When tetragonal CSe2 (P42/mnm) (started as P41212) is calculated with evGW0+BSE, the lowest direct exciton binding energy is 2.240 eV and the n(589 nm) with excitonic effects is 1.845.
When monoclinic CCl3F3Si (C2/m) is calculated with HSE06+BSE, the lowest direct exciton binding energy is 3.140 eV, the lowest bright exciton energy is 5.200 eV and the n(589 nm) with excitonic effects is 1.597.
When quartz (SiO2) (P3221) (+1% uniaxial strain along [0001]) is calculated with HSE06+BSE, the lowest direct exciton binding energy is 1.156 eV and the n(589 nm) with excitonic effects is 1.599. In experiments on unstrained SiO2 (quartz, P3121), the refractive index is 1.55 (average index). In experiments on unstrained SiO2 (α-quartz, P3121), the exciton binding energy is 0.6 eV (single crystal, approximate, absorption edge minus first exciton peak).
We ran HSE06+BSE on zircon-type VLuO4 (remark: doubtful) and found that its lowest direct exciton binding energy is 1.256 eV, its lowest bright exciton energy is 3.811 eV and its n(589 nm) with excitonic effects is 2.164.